* Sn3AuCa3 [Imm2]: DFT (r2SCAN) cell volume 406.7 Å³, number of atoms in the cell 14
* Sc4GaC2Bi [P-6m2]: r²SCAN+D3(BJ) cell volume (Z = 1) 141.7 Å³, volume per atom 17.71 Å³